DFT results

1. ScHf₂N₃ [P-3m1, #164], H in an interstitial position (Hᵢ): r2SCAN meta-GGA interstitial hydrogen binding energy -1.47 eV, relaxation volume Ω_rel of an interstitial hydrogen atom 3.6 Å³, H-induced change in net cell magnetic moment (one atom added) 0.00 μ_B
2. Sc₂Ti₆C₇ [C2/m, #12], H in an interstitial position (Hᵢ): r2SCAN meta-GGA interstitial hydrogen binding energy 1.36 eV, relaxation volume Ω_rel of an interstitial hydrogen atom -1.1 Å³, H-induced change in net cell magnetic moment (one atom added) -0.90 μ_B
3. KPd₅As₃ [Cmcm, #63], H in an interstitial position (Hᵢ): r2SCAN meta-GGA (remark: in a cell of 36 atoms) interstitial hydrogen binding energy -0.17 eV, relaxation volume Ω_rel of an interstitial hydrogen atom 3.1 Å³
4. HfTi₂N₄ [Cmcm, #63], H in an interstitial position (Hᵢ): r2SCAN meta-GGA (remark: in a cell of 28 atoms) interstitial hydrogen binding energy 0.26 eV, relaxation volume Ω_rel of an interstitial hydrogen atom 2.5 Å³
5. Ti₂Os₃Si [Cmmm, #65], H in an interstitial position (Hᵢ): r2SCAN meta-GGA interstitial hydrogen binding energy -0.86 eV, relaxation volume Ω_rel of an interstitial hydrogen atom 2.9 Å³, H-induced change in net cell magnetic moment (one atom added) 0.00 μ_B
6. BaMg₃Ga₂ [C2/m, #12], H in an interstitial position (Hᵢ): r2SCAN meta-GGA interstitial hydrogen binding energy 0.22 eV, relaxation volume Ω_rel of an interstitial hydrogen atom 0.7 Å³, H-induced change in net cell magnetic moment (one atom added) 0.00 μ_B
7. wurtzite-derived Mg₂SbN₃ [Cmc2₁, #36], H in an interstitial position (Hᵢ): r2SCAN meta-GGA interstitial hydrogen binding energy -1.43 eV, relaxation volume Ω_rel of an interstitial hydrogen atom 8.0 Å³, H-induced change in net cell magnetic moment (one atom added) 0.00 μ_B
8. La₂PdSb₂ [P6₃mc, #186], H in an interstitial position (Hᵢ): r2SCAN+rVV10 interstitial hydrogen binding energy -0.17 eV, relaxation volume Ω_rel of an interstitial hydrogen atom 0.4 Å³, H-induced change in net cell magnetic moment (one atom added) 0.00 μ_B
9. NaTl9Te6 [I4/m], interstitial H: r2SCAN meta-GGA (remark: in a cell of 16 atoms) interstitial hydrogen binding energy -0.06 eV, relaxation volume Ω_rel of an interstitial hydrogen atom 23.1 Å³